DFT results

Crystal, Space group, Theory, Spin-Hall conductivity (SHC) at the r²SCAN level [ħ/e S/cm], r2SCAN spin Hall conductivity with spin polarization parallel to the spin current [ħ/e S/cm]
1T-ZrTe₂, P3̄m1, "r²SCAN, intrinsic part, bands filled at 300 K", -26, 23